DFT results

Compound, Symmetry, Theory, Result
ErIrSi3, #107, DFT-r2SCAN, density of electronic states g(E) within roughly 0.2 eV on either side of the Fermi level 1.103 states/eV per atom; spin polarisation near the Fermi level -79.24 %; maximum local spin moment 2.566 μ_B
PtAl3O6H2, #164, DFT-r2SCAN, volume 9 Å^3/atom
Ca3YPt8, R3m, DFT-r2SCAN, imaginary part of the interband dielectric function at 0.5 eV 39; imaginary part of the interband dielectric function at 0.75 eV 40; imaginary part of the interband dielectric function at 1 eV 30; imaginary part of the interband dielectric function at 1.25 eV 33; imaginary part of the interband dielectric function at 1.5 eV 24; imaginary part of the interband dielectric function at 2 eV 20
Ca2Mg3Rh, #166, DFT-r2SCAN, unscreened Drude plasma frequency ħω_p 3.24 eV; minimum unscreened plasma energy over polarizations 3.08 eV; lowest bulk plasmon energy 10.97 eV; localized surface plasmon resonance quality factor −ε1/ε2 at 633 nm 0.36; solar energy absorption of an opaque layer 36 %; VLT (10 nm film) 28 %